First-principles data

[r²SCAN+SOC] monoclinic Ti2WAl3 (P2/m, monoclinic): unit cell volume (Z = 1) = 93.67 Å³
[DFT (PBEsol)] hexagonal NaSb3O9 (P6/mmm, hexagonal): volume of the unit cell = 193.4 Å³, number of formula units Z = 1
[PET-OMAD-S+D3(BJ) (machine-learned potential)] triclinic Cu2ZnSnS3Se (P1, triclinic): cell volume V = 156.1 Å³, number of atoms in the cell = 8
[SevenNet-l3i5 (machine-learned potential)] tetragonal CaPtZnAl2 (I4mm, tetragonal): conventional cell volume = 196.1 Å³, number of atoms in the cell = 10